Calculated properties

When the (10-11) trigonal PbGe2O6 surface (P-31m) is calculated with HSE06, as a correction to r2SCAN+rVV10, the surface HSE06 ionization potential is 9.13 eV and the HSE06 electron affinity of the most stable surface is 7.37 eV.
We ran HSE06, as a correction to r2SCAN+rVV10 on the (0001) layered lithium chromium oxide surface (remark: about 2.1 eV more on a face of like energy) and found that its surface HSE06 ionization potential is 3.54 eV and its HSE06 electron affinity of the most stable surface is -1.45 eV.